crystal, space group, functional, remark, total spin moment per formula unit [μB]
Zr4NiZn3, P4/mmm, r2SCAN, -, 0.00
ZrMo2O8, P-3m1, r2SCAN, -, 0.00
GdAlF₆, Fm3̄m, PBEsol, -, 7.00
Ce₃Pt₄Ge₂Si₂, Immm, PBEsol, another spin order may be lower, 0.6
NaAc2RuSe6, Fm-3m, LDA, not the ground state, 1.42
La4RhO7, C2/m, r2SCAN, the magnetic order is undecided, 1.00
Zn₇Ga₁₆SnGe₈N₃₂, I4̄2m, r²SCANh, -, 0.00
Mn₂Co₄Ga, R3̄m, r2SCAN, -, 12.70
TaReS₄, P6̄m2, PBE+D3(BJ), -, 0.27
MnCo₂Pd₄Pt, Fmm2, r2SCAN, another spin order may be lower, 9.90
Ca₆Te₂O₁₃, P1, r2SCAN, -, 0.00
Li4Ni3Ti5O16, P2/m, r²SCAN+U, -, 0.00
CuV₂Se₄, Fd3̄m, PBE, -, 3.05
AgBS3, Pna21, r2SCAN, -, 0.00
MnCo2Al4, R-3m, r2SCAN, -, 0.00
K₂NpF₆, Immm, r2SCAN, -, 3.00